First-principles data

CuHfZr2 [#123] by HISS => D(E) averaged from about 0.2 eV below to about 0.2 eV above EF 0.524 states/eV per atom, mean Fermi velocity ⟨vF⟩ 3.118 10⁵ m/s
Np2Pt2In [P4/mbm], (100) surface, 3.8 Å film by GGA-PBEsol (remark: not the ground state) => D(E) averaged from about 0.2 eV below to about 0.2 eV above EF 3.381 states/eV per atom, near-EF spin polarization 83.60 %, largest atomic spin magnetic moment 3.582 μ_B
Pt2RhZn [#65], -4.5% biaxial strain parallel to (001) by OFR2 (remark: doubtful) => D(E) averaged from about 0.2 eV below to about 0.2 eV above EF 0.766 states/eV per atom
Mo2Pd6Pt [#12], (001) surface plane, 11.6 Å slab by r²SCAN => D(E) averaged from about 0.2 eV below to about 0.2 eV above EF 1.061 states/eV per atom
MgZrNi4 [F-43m] by rMS-RPBEl => D(E) averaged from about 0.2 eV below to about 0.2 eV above EF 0.613 states/eV per atom
Al2Bi3Ga3P2 [#160] by GGA-PBEsol => D(E) averaged from about 0.2 eV below to about 0.2 eV above EF 0.079 states/eV per atom
YMnAu4 [P4/mmm], (110) surface, 7.5 Å film by r²SCAN => D(E) averaged from about 0.2 eV below to about 0.2 eV above EF 0.463 states/eV per atom, largest atomic spin magnetic moment 4.481 μ_B
SrMg2In [F-43m] by HSE (remark: doubtful) => D(E) averaged from about 0.2 eV below to about 0.2 eV above EF 0.406 states/eV per atom, mean Fermi velocity ⟨vF⟩ 7.443 10⁵ m/s
Ca2Pt2Zn [Immm] by r2SCAN+SOC => D(E) averaged from about 0.2 eV below to about 0.2 eV above EF 0.387 states/eV per atom
ThSi2-type Si2Y, -1.5% biaxial strain parallel to (110) by r²SCAN => D(E) averaged from about 0.2 eV below to about 0.2 eV above EF 0.414 states/eV per atom, E_strained − E_unstrained 4.745 meV/atom, mean in-plane stress σ∥ (positive = tensile) -2.716 GPa
RuSn2Y [#63], (001) surface plane, 7.4 Å slab by MS0 => D(E) averaged from about 0.2 eV below to about 0.2 eV above EF 0.570 states/eV per atom
WSn [P6/mmm], on the lattice of VSn by HSE => D(E) averaged from about 0.2 eV below to about 0.2 eV above EF 0.380 states/eV per atom